- LiPaU2S4 (space group P2/m): r2SCAN E_hull 38 meV atom⁻¹, cohesive energy 5.57 eV/atom, total density of states (TDOS) at EF 0.64 per eV per atom, band value of the electronic specific heat coefficient 12.00 mJ/(mol K²), theoretical density 8.30 g cm⁻³, DFT+SOC formation energy -1.732 eV/atom
- Pr2Rh3Si (space group R-3m): r2SCAN E_hull 58 meV atom⁻¹, total density of states (TDOS) at EF 0.50 per eV per atom, band value of the electronic specific heat coefficient 7.08 mJ/(mol K²), theoretical density 9.33 g cm⁻³
- Ti2AgGa (space group P4/mmm): r2SCAN E_hull 103 meV atom⁻¹, cohesive energy 4.01 eV/atom, total density of states (TDOS) at EF 0.66 per eV per atom, band value of the electronic specific heat coefficient 6.24 mJ/(mol K²), theoretical density 6.97 g cm⁻³
- FeCo6Pt12 (space group R-3): r2SCAN E_hull 43 meV atom⁻¹, cohesive energy 5.47 eV/atom, total density of states (TDOS) at EF 0.79 per eV per atom, band value of the electronic specific heat coefficient 35.5 mJ/(mol K²), theoretical density 17.13 g cm⁻³, DFT+SOC formation energy -0.129 eV/atom
- V6W5Cr (space group Immm): r2SCAN E_hull 28 meV atom⁻¹, cohesive energy 5.99 eV/atom, total density of states (TDOS) at EF 0.76 per eV per atom, band value of the electronic specific heat coefficient 21.6 mJ/(mol K²), theoretical density 12.46 g cm⁻³, DFT+SOC formation energy -0.034 eV/atom
- PrAg2Ge2 (space group I4/mmm): r2SCAN E_hull 0.0 meV atom⁻¹, total density of states (TDOS) at EF 0.22 per eV per atom, band value of the electronic specific heat coefficient 2.55 mJ/(mol K²), theoretical density 8.13 g cm⁻³
- SrIrGe2 (space group Cmcm): r2SCAN E_hull 63 meV atom⁻¹, cohesive energy 4.77 eV/atom, total density of states (TDOS) at EF 0.40 per eV per atom, band value of the electronic specific heat coefficient 3.76 mJ/(mol K²), theoretical density 8.36 g cm⁻³, DFT+SOC formation energy -0.596 eV/atom
- Sc2W4Si5 (space group Ibam): r2SCAN E_hull 37 meV atom⁻¹, cohesive energy 6.25 eV/atom, total density of states (TDOS) at EF 0.43 per eV per atom, band value of the electronic specific heat coefficient 11.1 mJ/(mol K²), theoretical density 9.61 g cm⁻³, DFT+SOC formation energy -0.481 eV/atom